Calculated properties

r²SCAN run on rhombohedral BaRu(BO₃)₂ [R3̄] finished: electron band mass = 4.80 m_0
r²SCAN+U run on orthorhombic CaCo₂O₄ [Pnma] finished: electron band mass = 3.70 m_0
GGA-PBEsol run on Fr2RbK3H6 [Cm] (remark: doubtful) finished: electron band mass = 0.42 m_0
r²SCAN+D3(BJ) run on δ-GaSe [P63mc], +2.4% shear strain between [11-20] and [0001] finished: electron band mass = 0.14 m_0; vs measured: unstrained GaSe (phase not stated): electron mass = 0.5 m_e (in the basal plane, indirect-gap conduction band minimum)
DFT-LDA run on orthorhombic CaMgHf₂O₆ [Imm2] finished: electron band mass = 0.61 m_0
r²SCAN run on NaSr3NbO6 [R-3c] finished: electron band mass = 1.70 m_0
r²SCAN+rVV10 run on TlIn2PuI6 [R3] finished: electron band mass = 30.00 m_0
TASK run on monoclinic NaInTe₂ [C2] (remark: doubtful) finished: electron band mass = 0.20 m_0
r²SCAN+rVV10 run on tetragonal Rb₄LuSbCl₁₂ [P4/mmm] finished: electron band mass = 1.70 m_0
r²SCAN+D4 run on Sr3GaPO3 [P63/mmc] finished: electron band mass = 0.24 m_0
r²SCAN+D4 run on triclinic C₆H₆In₂Cl₂Se₄ [P1̄], at p = 1 GPa finished: electron band mass = 1.00 m_0
r²SCAN+rVV10 run on monoclinic MgGeO₃ [P2₁/m] finished: electron band mass = 0.39 m_0